DFT results

We ran r²SCAN on triclinic MgO7P2Sn [P-1] and found that its elastic stiffness constant C45 is -5.8 GPa, its elastic stiffness constant C46 is 6.4 GPa and its elastic stiffness constant C56 is -6.6 GPa. We ran r²SCAN on triclinic CuNb2O6 [P-1] and found that its elastic stiffness constant C11 is 236 GPa, its elastic stiffness constant C12 is 90.9 GPa, its elastic stiffness constant C13 is 74.1 GPa, its elastic stiffness constant C22 is 209 GPa, its elastic stiffness constant C23 is 87.6 GPa and its elastic stiffness constant C33 is 168 GPa.